At the r²SCAN level, cubic CuHfInIr in F-43m shows an energy above hull (E_hull) of 72 meV per atom, a cohesive energy E_c of 5.43 eV/atom, a N(E_F) of 0.54 per eV per atom, a bare linear specific-heat coefficient γ_b of 5.12 mJ/(mol K²), a density of 13.67 g/cc and a SOC-corrected formation energy of -0.482 eV/atom.
According to PBEsol+DMFT, tetragonal AuGaNi₂ in P4/mmm has a γ_el of 3.732 mJ/(mol K²).
At the PBEsol+DMFT level, hexagonal B₆HfV₂ in P6/mmm shows a γ_el of 10.161 mJ/(mol K²).
According to r²SCAN, rhombohedral B₆Ba₂O₁₂Sr in R-3c has a C_V,m at 50 K of 80 J/(mol K), a C_V,m at 100 K of 162 J/(mol K), a C_V,m at 200 K of 252 J/(mol K), a C_V,m at 298 K of 317 J/(mol K), a C_V,m at 600 K of 428 J/(mol K) and a C_V,m at 1000 K of 481 J/(mol K).
According to r²SCAN, cubic AgAl₅S₈ in F-43m has a C_V,m at 50 K of 48 J/(mol K), a C_V,m at 100 K of 139 J/(mol K), a C_V,m at 200 K of 256 J/(mol K), a C_V,m at 298 K of 301 J/(mol K), a C_V,m at 600 K of 336 J/(mol K) and a C_V,m at 1000 K of 344 J/(mol K).
According to r²SCAN, CrAlB4 in Immm has an energy above hull (E_hull) of 31 meV per atom, a cohesive energy E_c of 5.50 eV/atom, a N(E_F) of 0.14 per eV per atom, a bare linear specific-heat coefficient γ_b of 2.04 mJ/(mol K²) and a density of 4.18 g/cc.
At the PBEsol+DMFT level, Nb2BiO6 in C2/m shows a γ_el of 14.976 mJ/(mol K²).
At the PBEsol+DMFT level, monoclinic Ag₂Co₂Cu₃ in Cm shows a γ_el of 68.600 mJ/(mol K²).
According to PBEsol+DMFT, the (11-20) face of rhombohedral NiRhSb₂Ti₂ in R3m (4.2 Å film) has a γ_el of 33.900 mJ/(mol K²).
At the PBEsol+DMFT level, trigonal In₃Ni₂ in P-3m1 shows a γ_el of 4.635 mJ/(mol K²).
At the r2SCAN+rVV10 level, monoclinic Ba₆CuPd₂ in C2/m shows an energy above hull (E_hull) of 40 meV per atom, a cohesive energy E_c of 3.18 eV/atom, a N(E_F) of 0.75 per eV per atom, a bare linear specific-heat coefficient γ_b of 15.93 mJ/(mol K²) and a density of 4.54 g/cc.
At the r²SCAN level, orthorhombic Al₂Ca₅P₆ in Pbam shows a phonon entropy S_ph(50 K) of 17 J/(mol K), a phonon entropy S_ph(100 K) of 84 J/(mol K), a phonon entropy S_ph(200 K) of 230 J/(mol K), a phonon entropy S_ph(298 K) of 341 J/(mol K), a phonon entropy S_ph(600 K) of 554 J/(mol K) and a phonon entropy S_ph(1000 K) of 716 J/(mol K).